Cs2SeBr4 (space group I4/mmm) by HSE06 => calculated band gap 2.9 eV
Sn2OF5 (space group C2/m) by HSE06 => calculated band gap 3.3 eV
BaPtRhO6 (space group P312) by HSE06 => calculated band gap 0.5 eV
TiW2CrN4 (space group P3m1), P3m1 ordered phase, 4% dissimilar pairs by HSE06 => calculated band gap 0.0 eV
Co2Ni3Al2 (space group C2/m) by WC => calculated band gap 0.0 eV
ordered Ba1.5Ca0.5AsF (space group P21) by HSE06+D3 => calculated band gap 2.2 eV
K2ScSbTe3S (space group Pm), under uniaxial strain of -1.2% in the [001] direction by TASK => calculated band gap 2.1 eV
stannite-type Cu2CdSnSe4 by LC-ωPBE => calculated band gap 4.9 eV [measured: band gap = 0.9 eV (stannite, 298 K)]
TaMnCoAl (space group F-43m), (110) biaxial strain, ε∥ = +2.4%, ε⊥ = 0 by HSE03 => calculated band gap 1.1 eV
TaCrSiC3 (space group P3m1), with the lattice vectors of TaMoSiC3 by HISS => calculated band gap 0.0 eV
Cs2AgPuCl6 (space group Fm-3m) by r²SCAN+U => calculated band gap 2.0 eV
ordered Cs0.5Na2.5H2F (space group Cmmm) by HSE06 => calculated band gap 4.2 eV
Rb2AuBr (space group Cmcm) by HSE06 => calculated band gap 0.7 eV
Be6SeS5 (space group P31m) by LDA => calculated band gap 3.2 eV
Bi4B6O15 (space group C2/c) by HSE06 => calculated band gap 4.6 eV
RbTl2ReF8 (space group P2/m) by HSE06 => calculated band gap 1.8 eV
Zr6O11 (space group Pmm2) by HSE06 => calculated band gap 1.2 eV
C2H8MgN2O4S2 (space group P21/c) by rVV10 => calculated band gap 3.8 eV
Ca2Fe2O7 (space group Imma) by HSE06 => calculated band gap 0.2 eV
ScInS2 (space group R3m), external pressure of 3 GPa by r2SCAN => calculated band gap 0.3 eV
Sr5Bi2OS (space group P4/mmm) by HSE06 => calculated band gap 1.5 eV
ordered Mg2Sn0.5Si0.5O4 (space group P3m1), ε = +2% along [1-100], all other strain components zero by HSE06 => calculated band gap 4.7 eV
Co4Ni (space group I4/m) by r2SCAN => calculated band gap 0.0 eV
La5InTe4 (space group I4/m) by HSE06 => calculated band gap 0.0 eV